Calculated properties

At the r2SCAN level, BaCaAl$_{4}$O$_{8}$ (No. 44) shows a refractive index for light polarized along the a axis of 1.701, a n (E ∥ b) of 1.718 and a refractive index for light polarized along the c axis of 1.701.
At the r2SCAN level, YSc2S (R3m) shows a (ρλ)_max (worst transport axis) of 55.5 ×10⁻¹⁶ Ω m² and a spin polarization of the current of 51 %.
At the r2SCAN level, YPt$_{5}$Ge$_{2}$ (No. 71) shows a G of 53.2 GPa, a Young's modulus of 145 GPa, a Poisson ratio of 0.36, a density ρ of 14.6 g/cm^3, a bulk modulus B of 169 GPa and a universal elastic anisotropy index of 0.36.
According to r2SCAN, Sr$_{2}$AgIn$_{4}$Ga$_{3}$ (No. 115) has a per-atom electron population of the occupied Ag(4d) states of 9.8, a mean energy of the filled silver 4d states measured from the Fermi level of -5.08 eV, a per-atom electron population of the occupied In(5s) states of 1.1, a mean energy of the filled indium 5s states measured from the Fermi level of -5.87 eV, a per-atom electron population of the occupied In(5p) states of 2.3 and a mean energy of the filled indium 5p states measured from the Fermi level of -3.05 eV.
At the r2SCAN level, Gd$_{2}$NiCuIn (No. 38) shows a largest magnetic moment from the spin density integrated over an atomic sphere of 7.14 μ_B.
According to r2SCAN, Ruddlesden–Popper NaLaTiO$_{4}$ has a B$_{0}$ of 123 GPa.
According to r2SCAN, V$_{5}$Mo$_{4}$Al (No. 123) has a spectral width of the indefinite-permittivity range of 0.00 eV and a mean interband ε″ (800–2500 nm) of 71.
According to HSE06 with spin–orbit coupling, hole carriers in BaCa$_{2}$V$_{2}$O$_{8}$ (No. 148) (remark: The holes are so heavy that they may hop rather than move in bands, which the calculation assumes) has a thermoelectric power (TEP) at room temperature with doping of 1e+18 per cubic centimetre of 823 μV K⁻¹, a thermoelectric power (TEP) at room temperature with doping of 1e+19 per cubic centimetre of 625 μV K⁻¹, a thermoelectric power (TEP) at room temperature with doping of 1e+20 per cubic centimetre of 426 μV K⁻¹ and a thermoelectric power (TEP) at room temperature with doping of 1e+21 per cubic centimetre of 229 μV K⁻¹.
At the r²SCAN+rVV10 level, the (201) surface of Sc$_{4}$Sb$_{3}$S (No. 65) shows a workfunction of 3.91 eV.
According to HSE06, the (10$\bar{1}$) surface of CaLa$_{2}$PtO$_{6}$ (No. 14) (top layer O, then O, O and La, from the bulk band edges) has an E$_{vac}$ − E$_{VBM}$ of 5.54 eV.
According to PET-OMat-S (machine-learned potential), TaFe$_{6}$Ga (No. 123) has an atomic volume of 12.5 A^3/atom.
According to r²SCAN and HSE06, BaCu(PO$_{4}$)F (No. 19) has a stiffness matrix element C$_{11}$ of 107 GPa, a stiffness matrix element C$_{12}$ of 58.0 GPa, a stiffness matrix element C$_{13}$ of 64.9 GPa, a stiffness matrix element C$_{22}$ of 153 GPa, a stiffness matrix element C$_{23}$ of 62.5 GPa and a stiffness matrix element C$_{33}$ of 143 GPa.